Simulation summary

r2SCAN run on CaMg2Sb2 in P-3m1 finished: magnetic moment = 0.00 μB per formula unit